crystal & symmetry & system & theory & remark & result \\
\hline
rhombohedral ScAsTe3 & R3m, rhombohedral & temperature: 300 & Boltzmann equation in PET-MAD, on a structure that the potential relaxed and DFT didn't & - & mean lattice thermal conductivity at 300 K by the Boltzmann equation in a learned potential 1.86 W/(m K); lattice thermal conductivity in its best direction at 300 K by the Boltzmann equation in a learned potential 2.49 W/(m K); lattice thermal conductivity in its worst direction at 300 K by the Boltzmann equation in a learned potential 0.59 W/(m K); ratio of the best direction's lattice thermal conductivity to the worst's at 300 K by the Boltzmann equation in a learned potential 4.22; mean lattice thermal conductivity with one isotope of each element at 300 K by the Boltzmann equation in a learned potential 1.87 W/(m K); mean width of the phonons, as a share of their frequency, at 300 K by the Boltzmann equation in a learned potential 3.25 % \\
rhombohedral Cd5Te4S & R3m, rhombohedral & - & G0W0 with spin-orbit coupling & - & calculated band gap 1.1 eV \\
rhombohedral Sc2GeI2 & R-3m, rhombohedral & - & r²SCAN+rVV10 & - & distance to the next valence band 0.00 eV \\
C18H20CdN6O8 & P-1 & - & r²SCAN+rVV10 shifted to the HSE06 gap & - & onset of direct absorption at 1 per μm 4.07 eV; calculated onset above band gap 0.04 eV; onset of direct absorption at 10 per μm 4.07 eV; direct absorption at 589 nm 0.00 per μm; efficiency of an ideal solar cell 0.5 μm thick by direct absorption 0.0 % \\
triclinic CsInTeO3BrCl & P-1, triclinic & - & HSE06 hybrid DFT & - & calculated least direct gap 4.79 eV; calculated band gap with spin-orbit coupling 4.58 eV; density 4.31 g/cm³; energy above competing phases 49 meV/atom \\
trigonal Cd4Mg2S3Se3 & P3m1, trigonal & - & DFT-LDA & - & calculated smallest direct gap 0.845 eV \\
trigonal GaPbIO6 & P312, trigonal & - & r²SCAN shifted to the HSE06 gap & - & refractive index at long wavelengths 2.01; electronic permittivity 4.03; refractive index at 589 nm 2.07; birefringence at long wavelengths 0.024; birefringence at 589 nm 0.036; Abbe number 22 \\
tetragonal Bi12GeO20 & I-4, tetragonal & wavelength: 248, thickness: 2000, diameter: 50, bias: 3, gap: HSE06, bands: semilocal, permittivity: 40 & a photodiode's simulation (drift-diffusion from r²SCAN and HSE06, with an input set by hand) & with an input set by hand; without piezoelectric scattering & photodiode bandwidth 0.14 GHz; bandwidth-efficiency product 0.14 GHz; saturation current density 32.5 A/cm² \\
orthorhombic SnCr2TeO8(010) surface & Cmmm, orthorhombic & top layer 2 O, then Cr2SnTeO4, from the bulk band edges & HSE06 hybrid DFT & - & surface ionization energy 8.0 eV \\
orthorhombic SnAgBaKTe4 & I222, orthorhombic & - & r2SCAN meta-GGA & - & density 5.56 g/cm³; energy above competing phases 25 meV/atom; cohesive energy 3.15 eV/atom \\
triclinic NaPrSe2O8 & P-1, triclinic & - & r2SCAN meta-GGA & - & electronic permittivity 2.93; ionic permittivity 5.46; refractive index 1.71; birefringence 0.063; reflectance below the gap 0.069; electronic polarisability 16.0 Å³ per formula unit \\
aluminum phosphide (110) on Y6WO12 (11-20) & - & - & r²SCAN+rVV10 & - & work of separation 0.779 J/m²; shortest distance across 1.72 Å; interface dipole 1.34 eV \\
tetragonal barium praseodymium cobalt sulfide (BaPr2CoS5) & I4/mcm, tetragonal & - & r2SCAN meta-GGA & - & electrons per atom (filled shells, Ba 5p) 6.0; band centre from the valence band top (filled shells, Ba 5p) -12.63 eV; electrons per atom (filled shells, Pr 5d) 1.8; electrons per atom (filled shells, Co 3d) 7.4; band centre from the valence band top (filled shells, Co 3d) -2.41 eV; electrons per atom (filled shells, S 3p) 4.9 \\
hexagonal V6Ge2B & P-62m, hexagonal & - & r2SCAN meta-GGA & - & plasma frequency 2.30 eV; rms Fermi velocity 2.18 ×10⁵ m/s; resistivity times mean free path 21.9 ×10⁻¹⁶ Ω m²; lowest plasma frequency 1.89 eV; highest plasma frequency 2.96 eV; resistivity times mean free path along best axis 14.6 ×10⁻¹⁶ Ω m² \\
rhombohedral lithium samarium selenide (LiSmSe2) & R-3m, rhombohedral & - & PBEsol+SOC & - & calculated band gap 0.0 eV \\
orthorhombic calcium tungsten nitride (Ca3WN3) & Cmcm, orthorhombic & - & r2SCAN meta-GGA & - & electrons per atom (filled shells, W 5d) 4.2; band centre from the Fermi level (filled shells, W 5d) -4.35 eV; electrons per atom (filled shells, N 2p) 4.5; band centre from the Fermi level (filled shells, N 2p) -4.36 eV \\